Computed values

Task: estimate the r2SCAN meta-GGA result for Sc3Pt2AuIn3 (P-62m).
Answer: ε_2^inter(3 eV) 14 and ε_2^inter(5 eV) 8.4

Task: estimate the r2SCAN meta-GGA result for Cu2GaSc2 (Immm, #71).
Answer: ε_2^inter(3 eV) 7.0 and ε_2^inter(5 eV) 8.5